When tantalum (110) [Im-3m]/tantalum monoboride (010) [Cmcm] is calculated with r2SCAN+rVV10, the separation work is 5.60 J/m^2, the minimum interfacial distance is 2.15 Å and the contact potential difference is 0.0582 eV. We ran DFT-r2SCAN on LaRuIn5 [P4/mmm, No. 123] and found that its N(E_F) is 0.37 per eV per atom. We ran DFT-r2SCAN on WMoMn4 [F-43m, No. 216] (remark: metallic, and in good metals electrons carry most of the heat) and found that its Pugh's ratio B/G is 1.37, its longitudinal sound velocity v_L is 5.03 km s⁻¹, its v_t is 3.06 km s⁻¹, its average sound speed v_avg is 3.38 km s⁻¹, its θ_D is 422 K and its lower limit of lattice thermal conductivity is 1.1 W/(m K). When ZnGa2Se3S [P1, No. 1] is calculated with DFT-r2SCAN, the m_h* at 11° from [011] is 0.53 mₑ, the m_h* at 10° from [110] is 0.67 mₑ and the m_h* at 15° from [101] is 2.6 mₑ. We ran DFT-HSE06 on V4AuSiC2(11-20) [P-6m2, No. 187] (5.8 Å film) and found that its theoretical band gap is 0.00 eV. We ran DFT-HSE06 on a missing zinc atom in ZnSn2O5 [Cmcm, No. 63] (remark: further charges may be stable) and found that its trap level E_t − E_v (0/+2) is 0.40 eV, its trap depth E_c − E_t (0/+2) is 2.34 eV, its trap level E_t − E_v (-2/0) is 1.67 eV and its trap depth E_c − E_t (-2/0) is 1.07 eV. When Zr2RuO6 [P1, No. 1] is calculated with DFT-r2SCAN, the mass per unit volume is 6.10 g/cm³ and the E_coh per atom is 6.66 eV/atom. When a (101)-oriented film of W2Mo (about 12 Å thick ({310} on the underlying cubic axes), with Cr for the outermost W) is calculated with DFT-r2SCAN (remark: doubtful), the vacuum work function is 4.17 eV. When Sc4GaN5 [I-4m2, No. 119] is calculated with DFT-PBEsol, the wavenumber of the lowest-lying optical phonon at the Brillouin zone centre (negative if imaginary) is 103.2 1/cm. We ran DFT-PBEsol on LaInSe3 [Pnma, No. 62] and found that its theoretical lowest direct bandgap is 0.885 eV. We ran r2SCAN+rVV10 on BaIrNiAu [R3m, No. 160] and found that its formation energy is -0.12 eV/atom. When Ti2MoAu [P4/mmm, No. 123] is calculated with DFT-r2SCAN, the density of states at the Fermi level with spin-orbit coupling is 0.79 per eV per atom. We ran r2SCAN+U+rVV10 on NH4V(NH3)O(PO4) [P2_1, No. 4] and found that its E_hull is 0.0 meV/atom and its mass per unit volume is 2.40 g/cm³. We ran r2SCAN and r2SCAN+rVV10 on Ba4OCl6 (barium oxychloride) [P6_3mc, No. 186] (remark: signs depend on the cell's orientation) and found that its r13 is -0.50 pm/V, its r33 is -0.38 pm/V and its r51 is -0.25 pm/V. When Cr substituting for Cu in Cu2ZnSnSe4 [I-42m] (1 in 8) is calculated with DFT-r2SCAN, the cell length a is 5.715 Å, the lattice constant c is 11.49 Å, the average distance from the impurity site to the 4 nearest atoms is 2.523 Å and the relative variation of the volume per atom is 1.514 %. We ran DFT-r2SCAN on Rb3AlO3 [C2/m, No. 12] and found that its Pugh's ratio B/G is 3.04, its longitudinal sound velocity v_L is 3.85 km s⁻¹, its v_t is 1.84 km s⁻¹, its average sound speed v_avg is 2.07 km s⁻¹, its θ_D is 229 K and its lower limit of lattice thermal conductivity is 0.58 W/(m K). We ran DFT-r2SCAN on C14H15NO2S [P-1] and found that its non-SOC r2SCAN band gap is 3.40 eV. When Na2Se2 (sodium diselenide) [P6_3/mmc, No. 194] is calculated with r2SCAN+rVV10 shifted to the HSE06 gap, the theoretical absorption onset energy minus bandgap is 0.02 eV, the direct-transition absorption onset at α = 10 × 10⁴ cm⁻¹ is 2.96 eV, the 589 nm absorption coefficient due to k-conserving transitions is 4.1 per μm and the theoretical maximum power conversion efficiency of a 0.5 μm thick solar cell from direct absorption is 31.6 %. When KPb2I5 [I4/mcm, No. 140] is calculated with r2SCAN+rVV10, the E_hull is 8 meV/atom, the E_coh per atom is 2.77 eV/atom, the mass per unit volume is 5.96 g/cm³ and the energy of formation including the spin-orbit interaction is -0.897 eV/atom. We ran r2SCAN+rVV10 shifted to the HSE06 gap on KGeH [P21/m] and found that its theoretical absorption onset energy minus bandgap is 0.03 eV, its direct-transition absorption onset at α = 10 × 10⁴ cm⁻¹ is 1.85 eV and its theoretical maximum power conversion efficiency of a 0.5 μm thick solar cell from direct absorption is 30.9 %. When S vacancy in CaCu2S2 [P-3m1] (in the growth that favours it most) is calculated with r2SCAN with HSE06 band edges, the formation energy at the VBM for charge state +2 is 1.80 eV, the formation energy at the VBM for charge state 0 is 2.84 eV, the formation energy at the VBM for charge state -1 is 4.97 eV, the formation energy at the VBM for charge state -2 is 7.33 eV and the formation energy at the VBM for charge state -3 is 10.33 eV. We ran r2SCAN+U on SrVF5(010) [P2_1/c, No. 14] (top layer a half-occupied layer of F, then F) and found that its height of occupied surface states above the valence-band maximum (VBM) is 0.66 eV and its directionally averaged tensile surface stress is 0.8 N/m. When the nitrogen-lithium pair (N(O)–Li(Zn)) in wurtzite zinc oxide [P6_3mc, No. 186] is calculated with DFT-HSE06 (remark: the host may rearrange around Li_Zn–N_O(+4); the host may rearrange around Li_Zn–N_O(+2)), the trap level E_t − E_v (+2/+4) is 0.42 eV and the trap depth E_c − E_t (+2/+4) is 2.11 eV. We ran DFT-r2SCAN on La2Rh6SnB [R-3m, No. 166] and found that its absorptive part of the interband relative permittivity at 3 eV is 11 and its absorptive part of the interband relative permittivity at 5 eV is 7.6.